Simulation summary

C7H7FN2S in P2_1/c, no. 14 was studied in r²SCAN+rVV10, where its ΔE(VB1–VB2) equals 0.00 eV. Within r²SCAN+rVV10, Br7Cs2Sn2Tl in I4/mmm, no. 139 is found to have a ΔE(VB1–VB2) of 0.26 eV. Within r²SCAN+rVV10, Cl6ErKSn in P312, no. 149 is found to have a ΔE(VB1–VB2) of 1.37 eV. Ag2BeSnS4 in I-42m was studied in r2SCAN, where its ΔE(VB1–VB2) equals 0.00 eV. C19H11NO2RuS in P-1, no. 2 was studied in r²SCAN+rVV10, where its ΔE(VB1–VB2) equals 0.35 eV. CsGeLuSe3 in P2_1/m, no. 11 was studied in r²SCAN+rVV10, where its ΔE(VB1–VB2) equals 0.37 eV. Na2CaHfSe4 in P2/m was studied in r2SCAN, where its ΔE(VB1–VB2) equals 0.17 eV. Cl8NaRbTl2 in I-4, no. 82 was studied in r²SCAN+rVV10, where its ΔE(VB1–VB2) equals 0.00 eV.